Computed values

glassy S0.29Se0.25Ge0.24As0.22
functional: r2SCAN
remark: a learned potential made the glass
εs: 9.528

C10H20CaN2O8S2 (P-1), (112) surface, ending in O over H
functional: r²SCAN+rVV10
surface energy γ: 0.23 J/m2